InLaF6 (Fm-3m) by HSE06 hybrid DFT → bulk modulus 75 GPa
InCo2Y4Ge4 (C2/m) by r2SCAN meta-GGA → yttrium 4d density of states at the Fermi energy per eV per yttrium atom 0.36, cobalt 3d density of states at the Fermi energy per eV per cobalt atom 0.50, indium 5s density of states at the Fermi energy per eV per indium atom 0.006, indium 5p density of states at the Fermi energy per eV per indium atom 0.20, germanium 4s density of states at the Fermi energy per eV per germanium atom 0.010, germanium 4p density of states at the Fermi energy per eV per germanium atom 0.14
Sr4GaBi (C2/c) by r2SCAN meta-GGA → bismuth 6p occupation number per atom 4.9, occupied Bi 6p band center relative to the Fermi level -2.26 eV
amorphous Al39B38Si23 oxynitride with 47% N by r2SCAN+rVV10 (remark: a learned potential made the glass) → longitudinal sound velocity vl 7.92 km s⁻¹, shear-wave velocity VS 4.48 km s⁻¹
TiCrGe (P-62m) by r2SCAN meta-GGA → largest atomic magnetic moment 2.46 μ_B, μ0M 0.45 T, absolute value of the spin polarization at EF 6 %, lowest energy among non-FM spin configurations, referenced to FM 146 meV per magnetic atom
Ge, substitutional S impurity neighboring a substitutional Si impurity by r2SCAN meta-GGA → (+2/+1) double donor level above the valence band 0.01 eV
Sn5MgTe6 (C2/m), at 300 K by r2SCAN+rVV10 → phonon frequency at 50% of cumulative κ_lat (grain size 100 nm) 38 cm^-1, phonon frequency at 90% of cumulative κ_lat (grain size 100 nm) 85 cm^-1
Au4PdHf (C2/m) by r2SCAN meta-GGA → maximum ρλ over the transport axes 23.1 ×10⁻¹⁶ Ω m²
Fe7Nb6 μ phase by r2SCAN meta-GGA → bulk modulus 175 GPa
NH4FeCl4 (I4_1/a) by r2SCAN+U+rVV10 → energy offset ΔE to the next same-spin valence band 0.00 eV
Tl3Eu (Pm-3m) by r2SCAN meta-GGA → shear modulus 16.5 GPa, Young's modulus 43.3 GPa, Poisson's ratio 0.31, theoretical density 11.1 g cm⁻³, bulk modulus (K) 37.7 GPa, A^U 0.41
IrAc2CaO6 (P2_1/c) by r2SCAN meta-GGA → energy above the ground-state hull 0.0 meV per atom, E_coh 6.12 eV per atom, theoretical density 9.04 g cm⁻³, E_form (SOC) -2.803 eV per atom
GaAgSiS4 (I-4), Ag vacancy, in the growth that favours it most by r2SCAN with HSE06 band edges (remark: further charges may be stable) → defect formation energy of the +1 charge state for EF at the valence band edge 1.41 eV, defect formation energy of the 0 charge state for EF at the valence band edge 1.25 eV, defect formation energy of the -1 charge state for EF at the valence band edge 1.54 eV
(100) GaMgAs surface (C2), 3.7 Å film by DFT (PBEsol) → E_vac − E_VBM 4.52 eV
(100) PbSe2 surface (Pa-3) by r2SCAN+rVV10 → surface energy γ 0.26 J m⁻²
CdRb2GeTe4 (Fddd) by HSE06 hybrid DFT → calculated min. direct gap 1.46 eV, calculated electronic band gap Eg with SOC included 1.29 eV
MnTiZr (Imma) by r2SCAN meta-GGA → logarithmic derivative of the magnetic moment with respect to volume 1.00, bulk modulus (K) 87.2 GPa
PbS2 (Fd-3m) by HSE06 hybrid DFT → calculated electronic band gap 1.15 eV
PdLa4PTe2 (P2/m) by r2SCAN+rVV10 (remark: metallic, and in good metals electrons carry most of the heat) → ratio of bulk modulus to shear modulus 2.55, longitudinal wave velocity 3.88 km s⁻¹, transverse elastic wave velocity vt 1.97 km s⁻¹, mean acoustic wave velocity 2.21 km s⁻¹, Debye characteristic temperature 210 K, amorphous limit of the lattice thermal conductivity 0.44 W/m-K
WMnZn2O6 (P2_1/c) by HSE06 hybrid DFT → calculated electronic band gap 2.63 eV
UPa2Cs2Se6 (C2/m) by r2SCAN+rVV10 → uranium 5f occupation number per atom 3.1, occupied U 5f band center relative to the Fermi level -0.79 eV, selenium 4p occupation number per atom 4.6, occupied Se 4p band center relative to the Fermi level -3.65 eV
SnBeLi2Se4 (I-4) by r2SCAN meta-GGA → calculated electronic band gap 2.32 eV
AuBa2As (R-3m) by r2SCAN meta-GGA (remark: doubtful) → hole effective mass (harmonic mean over directions) 1.170 m_0
Ni4Ca3Si4 (Immm) by DFT (PBEsol) → theoretical density 4.21 g cm⁻³, energy relative to competing phases 47 meV per atom, density of states at the Fermi level 0.50 per eV per atom
CoSb3 (Im-3), hole carriers by HSE06 + SOC → peak thermoelectric power factor per relaxation time at 300 K 15 ×10¹⁰ W/(m K² s), peak thermoelectric power factor per relaxation time at 600 K 33 ×10¹⁰ W/(m K² s), peak thermoelectric power factor per relaxation time at 900 K 45 ×10¹⁰ W/(m K² s)
(10-10) Ti3ScCu3O9 surface (P3) by r2SCAN meta-GGA → surface energy γ 0.90 J m⁻²
KAsP2S6 (P21) by r2SCAN+rVV10 → energy above the ground-state hull 0.0 meV per atom, E_coh 3.47 eV per atom, theoretical density 2.52 g cm⁻³
V4NO (I4_1md) by PET-OMat-S (machine-learned potential) → shear modulus (VRH average) 106.6 GPa, isotropic Young's modulus in the Voigt–Reuss–Hill (VRH) scheme 245.7 GPa, stiffness matrix element C11 265.7 GPa, stiffness matrix element C12 86.75 GPa, stiffness matrix element C13 5.33 GPa, stiffness matrix element C33 333.9 GPa
BaGeO3 (P-1) by r2SCAN meta-GGA → distance between the nearest germanium and oxygen atoms 1.72 Å, distance between the nearest barium and oxygen atoms 2.56 Å
CdCON2H4Cl2 (P-1), Si on the N site, site 2i at 0.23 0.84 0.42, in equilibrium with the phases into which the crystal would decompose by r2SCAN+rVV10 with HSE06 band edges → defect formation enthalpy with the Fermi energy at midgap 7.65 eV
PtV (Pmma) by r2SCAN meta-GGA → calculated electronic band gap 0.00 eV
MgB2C2 (Cmce), at 600 K by r2SCAN meta-GGA → median group velocity of heat-carrying phonons along the direction of lowest thermal conductivity 4.6 km s⁻¹, median phonon scattering time for heat-carrying modes in the direction of poorest heat conduction 3.4 ps